orthorhombic AuKSe [Cmcm], free carriers (electrons); r2SCAN + SOC; maximum PF/τ at 300 K: 8.3 ×10¹⁰ W/(m K² s); maximum PF/τ at 600 K: 32 ×10¹⁰ W/(m K² s); maximum PF/τ at 900 K: 62 ×10¹⁰ W/(m K² s)
chalcopyrite Ga0.5Al0.5As, hole carriers; r2SCAN + SOC; maximum PF/τ at 300 K: 9.9 ×10¹⁰ W/(m K² s); maximum PF/τ at 600 K: 35 ×10¹⁰ W/(m K² s); maximum PF/τ at 900 K: 68 ×10¹⁰ W/(m K² s)
tetragonal Ti3Ag2La2O10 [I4/mmm], free carriers (electrons); HSE06 + SOC; largest ratio of power factor to scattering time at 300 K with a thermopower of at least 100 μV/K in magnitude: 4.1 ×10¹⁰ W/(m K² s); largest ratio of power factor to scattering time at 600 K with a thermopower of at least 100 μV/K in magnitude: 7.9 ×10¹⁰ W/(m K² s); largest ratio of power factor to scattering time at 900 K with a thermopower of at least 100 μV/K in magnitude: 13 ×10¹⁰ W/(m K² s)
orthorhombic InZnF3 [Cmcm], hole carriers; HSE06 + SOC; maximum PF/τ at 300 K: 93 ×10¹⁰ W/(m K² s); maximum PF/τ at 600 K: 140 ×10¹⁰ W/(m K² s); maximum PF/τ at 900 K: 170 ×10¹⁰ W/(m K² s)
trigonal Be2MgN2 [P-3m1], free carriers (electrons); r2SCAN + SOC; maximum PF/τ at 300 K: 17 ×10¹⁰ W/(m K² s); maximum PF/τ at 600 K: 41 ×10¹⁰ W/(m K² s); maximum PF/τ at 900 K: 69 ×10¹⁰ W/(m K² s)
tetragonal In2GeS [I-42d], free carriers (electrons); r2SCAN + SOC (remark: The undoped crystal's own electrons and holes change the coefficient by 10 μV/K or more up to 10¹⁸ per cm³ at 600 K and up to 10¹⁸ at 900 K, and the second set's often at heavier doping and lower temperature too. Those values hang on the gap, and on giving electrons and holes the same relaxation time. r2SCAN usually makes a gap too narrow. HSE06 gives these bands a gap of 0.70 eV); maximum PF/τ at 300 K: 0.76 ×10¹⁰ W/(m K² s); maximum PF/τ at 600 K: 2.1 ×10¹⁰ W/(m K² s); maximum PF/τ at 900 K: 4.0 ×10¹⁰ W/(m K² s)
triclinic Sr(ClO4)2·4H2O [P-1], free carriers (electrons); r2SCAN + SOC; maximum PF/τ at 300 K: 3.1 ×10¹⁰ W/(m K² s); maximum PF/τ at 600 K: 8.7 ×10¹⁰ W/(m K² s); maximum PF/τ at 900 K: 16 ×10¹⁰ W/(m K² s)
rhombohedral KIn3Cr2O14H6 [R-3m], free carriers (electrons); HSE06 + SOC (remark: The electrons are so heavy that they may hop rather than move in bands, which the calculation assumes); maximum PF/τ at 300 K: 11 ×10¹⁰ W/(m K² s); maximum PF/τ at 600 K: 11 ×10¹⁰ W/(m K² s); maximum PF/τ at 900 K: 10 ×10¹⁰ W/(m K² s)
orthorhombic Hf3O3N2 [Cmc21], hole carriers; r2SCAN + SOC; maximum PF/τ at 300 K: 17 ×10¹⁰ W/(m K² s); maximum PF/τ at 600 K: 22 ×10¹⁰ W/(m K² s); maximum PF/τ at 900 K: 23 ×10¹⁰ W/(m K² s)
triclinic CdC2O4·3H2O [P-1], hole carriers; r2SCAN + SOC (remark: The holes are so heavy that they may hop rather than move in bands, which the calculation assumes); maximum PF/τ at 300 K: 12 ×10¹⁰ W/(m K² s); maximum PF/τ at 600 K: 13 ×10¹⁰ W/(m K² s); maximum PF/τ at 900 K: 14 ×10¹⁰ W/(m K² s)
parakeldyshite (Na2ZrSi2O7) [P-1], holes; r2SCAN + SOC; maximum PF/τ at 300 K: 8.8 ×10¹⁰ W/(m K² s); maximum PF/τ at 600 K: 14 ×10¹⁰ W/(m K² s)
tetragonal MgCu2SiTe4 [I-42m], free carriers (electrons); HSE06 + SOC; maximum PF/τ at 300 K: 6.8 ×10¹⁰ W/(m K² s); maximum PF/τ at 600 K: 22 ×10¹⁰ W/(m K² s); maximum PF/τ at 900 K: 36 ×10¹⁰ W/(m K² s)
ZrCuSiAs-type ZnLaAsO [P4/nmm], hole carriers; r2SCAN + SOC (remark: The undoped crystal's own electrons and holes change the coefficient by 10 μV/K or more up to 10¹⁸ per cm³ at 900 K, and the second set's often at heavier doping and lower temperature too. Those values hang on the gap, and on giving electrons and holes the same relaxation time. r2SCAN usually makes a gap too narrow. HSE06 gives these bands a gap of 1.21 eV); largest ratio of power factor to scattering time at 300 K with a thermopower of at least 100 μV/K in magnitude: 9.0 ×10¹⁰ W/(m K² s)
triclinic W2CuBiO8 [P-1], free carriers (electrons); HSE06 + SOC; maximum PF/τ at 300 K: 12 ×10¹⁰ W/(m K² s); maximum PF/τ at 600 K: 25 ×10¹⁰ W/(m K² s); maximum PF/τ at 900 K: 31 ×10¹⁰ W/(m K² s)
tetragonal AlInAg2Te4 [I-4], free carriers (electrons); HSE06 + SOC; maximum PF/τ at 300 K: 2.9 ×10¹⁰ W/(m K² s); maximum PF/τ at 600 K: 9.6 ×10¹⁰ W/(m K² s); maximum PF/τ at 900 K: 18 ×10¹⁰ W/(m K² s)
monoclinic Zn(HSeO3)2·2H2O [P21/c], free carriers (electrons); HSE06 + SOC; maximum PF/τ at 300 K: 8.6 ×10¹⁰ W/(m K² s); maximum PF/τ at 600 K: 20 ×10¹⁰ W/(m K² s); maximum PF/τ at 900 K: 25 ×10¹⁰ W/(m K² s)
triclinic TaLiO3 [P-1], hole carriers; r2SCAN + SOC; maximum PF/τ at 300 K: 23 ×10¹⁰ W/(m K² s); maximum PF/τ at 600 K: 37 ×10¹⁰ W/(m K² s); maximum PF/τ at 900 K: 43 ×10¹⁰ W/(m K² s)
hexagonal CuSe, hole carriers; r2SCAN + SOC (remark: The undoped crystal's own electrons and holes change the coefficient by 10 μV/K or more up to 10²¹ per cm³ at 300 K, up to 10²¹ at 600 K and up to 10²¹ at 900 K, and the second set's often at heavier doping and lower temperature too. Those values hang on the overlap, and on giving electrons and holes the same relaxation time. r2SCAN can close a real gap); maximum PF/τ at 300 K: 1.3 ×10¹⁰ W/(m K² s); maximum PF/τ at 600 K: 5.5 ×10¹⁰ W/(m K² s); maximum PF/τ at 900 K: 13 ×10¹⁰ W/(m K² s)
C6H4AgN5 [P-1], electrons; HSE06 + SOC (remark: The electrons are so heavy that they may hop rather than move in bands, which the calculation assumes); maximum PF/τ at 300 K: 6.5 ×10¹⁰ W/(m K² s); maximum PF/τ at 600 K: 5.9 ×10¹⁰ W/(m K² s); maximum PF/τ at 900 K: 5.2 ×10¹⁰ W/(m K² s)
La2YScS6 [P21/c], holes; HSE06 + SOC; maximum PF/τ at 300 K: 4.6 ×10¹⁰ W/(m K² s); maximum PF/τ at 600 K: 14 ×10¹⁰ W/(m K² s); maximum PF/τ at 900 K: 22 ×10¹⁰ W/(m K² s)
WCoB [Pnma], holes; r2SCAN + SOC (remark: The undoped crystal's own electrons and holes change the coefficient by 10 μV/K or more up to 10²¹ per cm³ at 300 K, up to 10²¹ at 600 K and up to 10²¹ at 900 K, and the second set's often at heavier doping and lower temperature too. Those values, of which some even have their sign reversed, hang on the overlap, and on giving electrons and holes the same relaxation time. r2SCAN can close a real gap. HSE06 gives these bands no gap); maximum PF/τ at 600 K: 1.9e-05 ×10¹⁰ W/(m K² s); maximum PF/τ at 900 K: 0.00024 ×10¹⁰ W/(m K² s)
tetragonal SnF2, free carriers (electrons); r2SCAN + SOC; maximum PF/τ at 300 K: 12 ×10¹⁰ W/(m K² s); maximum PF/τ at 600 K: 34 ×10¹⁰ W/(m K² s); maximum PF/τ at 900 K: 55 ×10¹⁰ W/(m K² s)
tetragonal ordered Sn0.25Ge0.25Si0.5 [I-42d], hole carriers; HSE06 + SOC; largest ratio of power factor to scattering time at 300 K with a thermopower of at least 100 μV/K in magnitude: 6.7 ×10¹⁰ W/(m K² s); largest ratio of power factor to scattering time at 600 K with a thermopower of at least 100 μV/K in magnitude: 27 ×10¹⁰ W/(m K² s); largest ratio of power factor to scattering time at 900 K with a thermopower of at least 100 μV/K in magnitude: 57 ×10¹⁰ W/(m K² s)
rhombohedral Ag3K3As2 [R-3m], free carriers (electrons); HSE06 + SOC; maximum PF/τ at 300 K: 9.6 ×10¹⁰ W/(m K² s); maximum PF/τ at 600 K: 32 ×10¹⁰ W/(m K² s); maximum PF/τ at 900 K: 56 ×10¹⁰ W/(m K² s)
tetragonal CdBaAsF [P4/nmm], free carriers (electrons); HSE06 + SOC; largest ratio of power factor to scattering time at 600 K with a thermopower of at least 100 μV/K in magnitude: 9.7 ×10¹⁰ W/(m K² s); largest ratio of power factor to scattering time at 900 K with a thermopower of at least 100 μV/K in magnitude: 22 ×10¹⁰ W/(m K² s)
monoclinic TaInO3 [C2/m], free carriers (electrons); HSE06 + SOC; maximum PF/τ at 300 K: 6.2 ×10¹⁰ W/(m K² s); maximum PF/τ at 600 K: 18 ×10¹⁰ W/(m K² s); maximum PF/τ at 900 K: 28 ×10¹⁰ W/(m K² s)
trigonal Ta2MgSr3O9 [P-3m1], free carriers (electrons); HSE06 + SOC; maximum PF/τ at 300 K: 7.9 ×10¹⁰ W/(m K² s); maximum PF/τ at 600 K: 28 ×10¹⁰ W/(m K² s); maximum PF/τ at 900 K: 50 ×10¹⁰ W/(m K² s)
hexagonal Sr7H12Br2 [P-6], hole carriers; HSE06 + SOC; maximum PF/τ at 300 K: 10 ×10¹⁰ W/(m K² s); maximum PF/τ at 600 K: 19 ×10¹⁰ W/(m K² s); maximum PF/τ at 900 K: 26 ×10¹⁰ W/(m K² s)
chalcopyrite CuBS2, hole carriers; HSE06 + SOC; maximum PF/τ at 300 K: 20 ×10¹⁰ W/(m K² s); maximum PF/τ at 600 K: 51 ×10¹⁰ W/(m K² s); maximum PF/τ at 900 K: 71 ×10¹⁰ W/(m K² s)
orthorhombic KAlB4H16 [Fddd], free carriers (electrons); r2SCAN + SOC; maximum PF/τ at 300 K: 14 ×10¹⁰ W/(m K² s); maximum PF/τ at 600 K: 31 ×10¹⁰ W/(m K² s); maximum PF/τ at 900 K: 40 ×10¹⁰ W/(m K² s)
tetragonal GaBiO3 [P4mm], free carriers (electrons); r2SCAN + SOC; maximum PF/τ at 300 K: 2.6 ×10¹⁰ W/(m K² s); maximum PF/τ at 600 K: 7.2 ×10¹⁰ W/(m K² s); maximum PF/τ at 900 K: 13 ×10¹⁰ W/(m K² s)
BaCuScS3 [Cmcm], holes; HSE06 + SOC; largest ratio of power factor to scattering time at 300 K with a thermopower of at least 100 μV/K in magnitude: 6.2 ×10¹⁰ W/(m K² s)